DFT (r2SCAN) gives YRhAs in P21/m a plasma frequency of 2.46 eV, a rms Fermi velocity of 2.72 ×10⁵ m/s, a resistivity times mean free path of 23.7 ×10⁻¹⁶ Ω m², a lowest plasma frequency of 1.38 eV, a highest plasma frequency of 3.70 eV and a resistivity times mean free path along best axis of 11.2 ×10⁻¹⁶ Ω m².